{"compound": "orthorhombic Bi2PdRb2", "space_group": "Cmcm, orthorhombic", "method": "r²SCAN+rVV10", "V/N [Å3/atom]": 36.3}
{"compound": "Sc2GeSe", "space_group": "R-3m", "method": "r²SCAN", "elastic stiffness C11 [GPa]": 140, "elastic stiffness C12 [GPa]": 46.3, "elastic stiffness C13 [GPa]": 51.3, "elastic stiffness C33 [GPa]": 140, "elastic stiffness C44 [GPa]": 63.2, "elastic stiffness C14 [GPa]": 14.3}
{"compound": "tetragonal Ga3LaMg", "space_group": "I-4m2, tetragonal", "method": "r²SCAN", "imaginary part of the dielectric constant due to interband transitions at 0.5 eV": 53, "imaginary part of the dielectric constant due to interband transitions at 0.75 eV": 27, "imaginary part of the dielectric constant due to interband transitions at 1 eV": 38, "imaginary part of the dielectric constant due to interband transitions at 1.25 eV": 31, "imaginary part of the dielectric constant due to interband transitions at 1.5 eV": 27, "imaginary part of the dielectric constant due to interband transitions at 2 eV": 25}
{"compound": "trigonal BiO6SbSn", "space_group": "P-31c, trigonal", "system": "N_O, at the chemical potential limit most favorable to the defect", "method": "r²SCAN with HSE06 band edges", "charge-state +3 formation energy (E_F at the VB maximum) [eV]": 3.08, "charge-state +2 formation energy (E_F at the VB maximum) [eV]": 3.51, "charge-state 0 formation energy (E_F at the VB maximum) [eV]": 3.32, "charge-state -1 formation energy (E_F at the VB maximum) [eV]": 4.52}
{"compound": "orthorhombic Cu2GaZr2", "space_group": "Immm, orthorhombic", "method": "r²SCAN", "Curie–Weiss θ [K]": 169}
{"compound": "MgPd4Al3", "space_group": "P4/mmm", "method": "r²SCAN", "small-sphere absorption in water over the 400–700 nm range [μm²/μm³]": 38, "small-sphere absorption in water over the 700–1350 nm range [μm²/μm³]": 1.1}
{"compound": "2H-MoTe2", "method": "r²SCAN+SOC", "remark": "The undoped crystal's own electrons and holes change the coefficient by 10 μV/K or more up to 10¹⁹ per cm³ at 900 K, and the second set's often at heavier doping and lower temperature too. Those values, of which some even have their sign reversed, hang on the gap, and on giving electrons and holes the same relaxation time. r2SCAN usually makes a gap too narrow. HSE06 gives these bands a gap of 1.15 eV", "σ/τ (undoped, 600 K) [×10¹⁸ per Ω m s]": 0.0029, "σ/τ (undoped, 900 K) [×10¹⁸ per Ω m s]": 0.091}
{"compound": "tetragonal BrPZn2", "space_group": "I-42d, tetragonal", "method": "r²SCAN", "theoretical max. energy gap near E_F [eV]": 2.332, "theoretical occupied-unoccupied gap [eV]": 2.332}
{"compound": "rhombohedral BBe16C7", "space_group": "R3m, rhombohedral", "method": "r²SCAN", "G [GPa]": 178, "elastic modulus (E) [GPa]": 408}
{"compound": "monoclinic AuPdZn10", "space_group": "C2/m, monoclinic", "method": "r²SCAN", "mass per unit volume [g cm⁻³]": 9.321, "mean nearest-neighbour (NN) spacing [Å]": 2.649, "a-axis lattice constant [Å]": 7.775, "length of lattice vector b [Å]": 7.343, "unit cell dimension c [Å]": 6.279, "∠(a, c) of the conventional cell [°]": 107.9}
{"compound": "black P2Zn", "system": "for T = 600 K", "method": "r²SCAN", "cutoff frequency for 50% of the phonon heat transport [cm^-1]": 48, "cutoff frequency for 90% of the phonon heat transport [cm^-1]": 86}
{"compound": "tetragonal CeLi2MnO4", "space_group": "I-4m2, tetragonal", "method": "r²SCAN+U", "K_0 [GPa]": 97}